According to r2SCAN+U+rVV10, InVSbF6 (P3, No. 143) has a barrier height for polarisation switching, upper bound of 78.7 meV atom⁻¹, an upper bound on the polar well depth of 78.7 meV atom⁻¹, an upper bound on the theoretical polarization switching field of 144 MV/cm and an energy of the nonpolar reference structure relative to the polar phase of 78.7 meV atom⁻¹.
At the r2SCAN+rVV10 level, GaS (R3m) shows a barrier height for polarisation switching, upper bound of 321 meV atom⁻¹, an upper bound on the polar well depth of 5.4 meV atom⁻¹ and an energy of the nonpolar reference structure relative to the polar phase of 5.4 meV atom⁻¹.